Computed values

1. Cu: PBEsol unit-cell volume (4 atoms) 45.28 Å³
2. PdGeTe (space group Pca21): r²SCAN unit-cell volume (Z = 4) 253.9 Å³
3. FeCu₄Ge₂S₇ (space group C2): r²SCAN unit-cell volume (28 atoms) 513.5 Å³, volume per atom 18.34 Å³
4. PbAlMn (space group Pnma): r²SCAN unit-cell volume (Z = 4) 249.0 Å³, volume per atom 20.75 Å³